Sr-Au-Al compound SrAu2Al2 (I4/mmm) by r2SCAN → CIELAB lightness L* 89, a* -3, CIELAB yellow-blue coordinate b* 7, chroma C* 8
A15 V3Ga by B3LYP → Debye temperature 443 K [observed: Debye temperature 310 K (0 K, calorimetric, argon-quenched from 1250 °C)]
La2YSbO7 (Imma) by r2SCAN → single-axis rms displacement u_rms (La, 298 K) 0.081 Å, single-axis rms displacement u_rms (Y, 298 K) 0.064 Å, single-axis rms displacement u_rms (Sb, 298 K) 0.053 Å, single-axis rms displacement u_rms (O, 298 K) 0.084 Å
cesium thallium calcium chloride Cs2TlCaCl5 (P4/mmm) by HSE06 → calculated band gap Eg 4.58 eV
amorphous Al78Mg22 oxide by r2SCAN+rVV10 (remark: a learned potential made the glass) → specific heat capacity in the harmonic approximation at 500 K 1.03 J/g·K, specific heat capacity in the harmonic approximation at 600 K 1.08 J/g·K
MnV3Se6 (R3) by HSE06 → calculated single-spin-channel band gap 1.56 eV
chalcopyrite InAlAs2, v_As center by r2SCAN+rVV10 with HSE06 band edges (remark: further charges may be stable) → E(1+/1-) - E_VBM 1.15 eV, E_CBM - E(1+/1-) 0.49 eV
α-Al by revPBE → bulk modulus K 77 GPa [observed: bulk modulus 76 GPa (fcc, 298 K, from elastic constants)]